First-principles data

Q: What does DFT (LDA) give for Ag2ZnSiSe4 (space group I-4)?
A: The cell volume V (Z = 2) is 365.0 Å³.

Task: estimate the hybrid DFT (HSE06) result for In3P2As (space group C2).
Answer: cell volume V (24 atoms) 638.0 Å³

Task: estimate the DFT (PBE) result for NiCu2AuSn2 (space group I4mm).
Answer: cell volume V 202.6 Å³, number of atoms in the cell 12 and volume per atom 16.89 Å³

Task: estimate the DFT (r2SCAN) result for the lanthanum gold indium oxide LaAu2InO4 (space group P-1).
Answer: cell volume V (Z = 6) 776.6 Å³

Task: estimate the revTPSS result for LiMg2NTe (space group P4/mmm).
Answer: cell volume V (Z = 1) 80.19 Å³

Q: What does DFT (PBEsol) give for the chromium bismuth telluride CrBi4Te7 (space group C2/m)?
A: The cell volume V is 764.6 Å³ and the number of atoms in the cell is 24.

Q: What does PET-MAD-S 1.6 (machine-learned potential) give for In3GaSb2As2 (space group Pmm2)?
A: The cell volume V (8 atoms) is 240.6 Å³.

Q: What does MACE-MPA-0 (machine-learned potential) give for SrCa6 intermetallic (space group R-3)?
A: The cell volume V (hexagonal axes, 21 atoms) is 913.2 Å³ and the volume per atom is 43.49 Å³.